Q: What does DFT-r2SCAN give for a neutral O interstitial in Co2AuTe4 [I41/amd] (28-atom cell)?
A: The D(E) averaged from about 0.4 eV below to about 0.4 eV above EF is 0.345 states/eV per atom.

Q: What does HISS give for Sr2Pt3AgGe4 [C222, no. 21]?
A: The D(E) averaged from about 0.4 eV below to about 0.4 eV above EF is 0.339 states/eV per atom.